{"compound": "Ru10SiGe", "space_group": "C2/m", "method": "PBEsol", "remark": "doubtful: the cell and its end members may not have kept one structure", "energy of mixing ΔE_mix (reference states: Ru5Si and Ru5Ge, both in space group Cmmm) [meV/atom]": 1.533}